Calculated properties

## Mg₄S₃Se₂Zn (space group R3m), -1% equibiaxial strain in (0001)
r2SCAN results
calculated smallest direct gap: 2.826 eV

## LuO (space group Fm3̄m)
r2SCAN results
formation energy per atom: -2.8 eV/atom

## InGa2AlSb4 (space group P-4m2), neutral In-on-Al antisite, 32-atom cell, from the pure elements
HSE06 results
remark: doubtful: it includes the strain energy of another functional's geometry
ΔE_f: 0.2 eV

## BaRh₂Si₉ (space group C2/c)
r2SCAN results
calculated band gap E_g: 0.1 eV

## CoMg₂O₃ (space group Immm)
r2SCAN results
remark: not the ground state
crystallographic density D_x: 4.624 g/cm3
mean nearest-neighbour distance: 2.078 Å
unit cell dimension a: 2.945 Å
unit-cell parameter b: 4.286 Å
c-axis length: 8.850 Å
average of the 6 shortest interatomic distances from the Co site: 2.114 Å

## Al₅MgSc₆ (space group Cmmm)
r2SCAN results
elastic tensor component C44: 92.4 GPa
elastic tensor component C55: 93.5 GPa
elastic tensor component C66: 16.6 GPa

## HPPdTh (space group P6̄m2)
r2SCAN results
DOS at the Fermi level (SOC included): 0.14 per eV per atom

## CInScY₂ (space group P4/mmm)
r2SCAN results
modulus of elasticity in shear: 74.0 GPa
elastic modulus (E): 174 GPa
negative ratio of transverse to axial strain: 0.17
crystallographic density D_x: 5.25 g/cm3
incompressibility K: 89.0 GPa
A_U: 0.05